First-principles data

formula; space group; system; functional; first-step weight loss due to N2 release [%]
CmWO3N; Cc, no. 9; species: N2, start: crystal; r2SCAN+rVV10; 0.9